DFT results

According to r²SCAN+SOC, Cs$_{5}$Nb$_{2}$S$_{4}$Cl$_{9}$ (Immm, No. 71) has a undoped conductivity over relaxation time (900 K) of 7.7e-05 ×10¹⁸ per Ω m s.
According to r²SCAN, Sc$_{8}$CSe$_{3}$S$_{4}$ (R$\bar{3}$m, No. 166) has a resistivity times mean free path along worst axis of 22.7 ×10⁻¹⁶ Ω m².
At the r²SCAN+D3(BJ) level, Ga$_{2}$Al$_{4}$P$_{5}$As (P3m1, No. 156) shows a static dielectric constant of 10.
According to r²SCAN, the (111) facet of C15 LuFe$_{2}$ (Fd$\bar{3}$m, No. 227) (Fe termination above Lu) has a work function of 3.4 eV.
According to SOGGA, Mg$_{3}$ZrAg$_{4}$ (P4/mmm, No. 123) has a volume of 18 Å³/atom.
According to LAK, TaC (F-43m) has a formation energy of -0.3 eV/atom. In experiments on TaC (Fm-3m), the formation enthalpy is -35 kcal/mol (298 K).
At the r²SCAN level, U$_{2}$CuSb$_{4}$ (P$\bar{4}$m2, No. 115) shows a sizes of spin moments (with spin-orbit coupling, U) of 2.29 μB.
According to r²SCAN+rVV10, CsYGeS$_{4}$ (P2$_{1}$/m, No. 11) has an electron mass (along b) of 0.44 m_e, an electron mass (along a) of 1.0 m_e and an electron mass (normal to the ab plane) of 41 m_e.
According to r²SCAN+D3, spinel ZnCr2S4 (Fd-3m) (remark: D3 may have made this false) has a spin moment of Cr of 2.76 μB.
According to r²SCAN, Ba$_{2}$SrIn$_{2}$ (P4/mbm, No. 127) has a states at the Fermi level of 0.87 per eV per atom.
At the r²SCAN+rVV10 level, amorphous Nb45Hf44Ta11 oxide (remark: a learned potential made the glass) shows an electronic dielectric constant of 4.55 and a static dielectric constant of 20.8.
At the r²SCAN level, HfNiGa2 (Cmcm) shows a states at the Fermi level of 0.45 per eV per atom.
According to GGA-PBEsol, Ba$_{2}$CdB$_{2}$O$_{6}$ (C2/m, No. 12) (+1% uniaxial strain parallel to [010]) has a static dielectric constant of 13.
At the MACE-MPA-0 (machine-learned potential) level, Hf2MoCoIr2Si3 (Amm2) shows a lowest optical phonon at the zone centre (negative if imaginary) of 80.58 cm⁻¹.
At the HSE level, the Ga$_{2}$AsP(001) [zincblende (100)]/ZnSe(100) heterojunction, lattice match 2 (remark: not checked against measurements) shows a valence offset (film less substrate) of 0.36 eV and a conduction offset (film less substrate) of -0.23 eV.
At the r²SCAN level, Sc$_{3}$Cu$_{2}$ (P4/mmm, No. 123) shows an elastic constant (C11) of 132 GPa, an elastic constant (C12) of 58.0 GPa, an elastic constant (C13) of 56.2 GPa, an elastic constant (C33) of 129 GPa, an elastic constant (C44) of 48.9 GPa and an elastic constant (C66) of 43.0 GPa.
According to r²SCAN with HSE06 band edges, the point defect As$_{\mathrm{Zr}}$ in monoclinic ZrO$_{2}$ (P2$_{1}$/c, No. 14) has a transition level above valence band (+1/-1) of 2.31 eV and a transition level below conduction band (+1/-1) of 2.89 eV.
At the rev-vdW-DF2 level, a sheet of Ge2SeTe (Pmc21) (3 layers) (remark: doubtful: the cells may differ in a second way, such as a distortion that only some of them made, so their differences needn't come from the stated change) shows a cleavage energy of 0.4 J/m2.
According to r²SCAN+rVV10, Li$_{3}$VO$_{4}$·8H$_{2}$O (P1, No. 1) has a distance to the next valence band of 0.01 eV.
According to r²SCAN, eta-Mo3Fe3N (Fd-3m) has a plasma frequency of 2.23 eV, a rms Fermi velocity of 1.72 ×10⁵ m/s, a resistivity times mean free path of 19.3 ×10⁻¹⁶ Ω m² and a spin polarisation of current of -33 %.
According to r²SCAN, Ba$_{2}$Cu$_{4}$Sn$_{3}$Bi (P$\bar{4}$m2, No. 115) (biaxially strained by -2% in the (100) plane) has an energy relative to the unstrained cell of 6.282 meV/atom and a mean in-plane stress, positive in tension of -2.145 GPa.
According to r²SCAN, AgNiTe (F$\bar{4}$3m, No. 216) has an interband ε2 (0.5 eV) of 30, an interband ε2 (0.75 eV) of 19, an interband ε2 (1 eV) of 5.5, an interband ε2 (1.25 eV) of 4.0, an interband ε2 (1.5 eV) of 7.4 and an interband ε2 (2 eV) of 5.7.
According to r²SCAN+rVV10, melt-quenched amorphous Si$_{0.91}$Zr$_{0.09}$O$_{0.8}$N$_{0.8}$ (remark: a learned potential made the glass) has a harmonic heat capacity (100 K) of 0.194 J/(g K), a harmonic heat capacity (150 K) of 0.333 J/(g K), a harmonic heat capacity (200 K) of 0.457 J/(g K), a harmonic heat capacity (250 K) of 0.564 J/(g K), a harmonic heat capacity (300 K) of 0.654 J/(g K) and a harmonic heat capacity (400 K) of 0.789 J/(g K).
At the MVS level, the (110) facet of HfNbMn$_{2}$ (P4/mmm, No. 123) (6.5 Å thick layer) (remark: doubtful) shows a work function of 4.5 eV.